crystal	space group	functional	mean ε2 over 800–2500 nm (interband only, no Drude term)
Ti2CoCu	P4/mmm	r²SCAN	29
YZn5	P6/mmm	r²SCAN	20
RhPtP	Pcca	r²SCAN	25
TbAuSn	P63mc	r²SCAN	12
Ba3Zn3Bi	P63/m	r²SCAN	20